r²SCAN with HSE06 band edges run on calcium fluoride [Pnma, #62], O(F) defect, Wyckoff site 4c, atomic coordinates 0.48, 0.25, 0.84 finished: PL FWHM (300 K, electron capture, initial charge 0) = 0.84 eV
r²SCAN with HSE06 band edges run on Mg2OSe [Pmmn], N on O's site finished: PL FWHM (300 K, electron capture, initial charge 0) = 0.53 eV
r²SCAN with HSE06 band edges run on Bi25GaO39 [P1], Ni on Ga's site finished: emission bandwidth at 300 K for hole capture by a center of charge -1 = 0.57 eV
r²SCAN with HSE06 band edges run on anhydrite (calcium sulfate) [Cmcm, #63], Mg(Ca) defect finished: PL FWHM (300 K, electron capture, initial charge +1) = 0.81 eV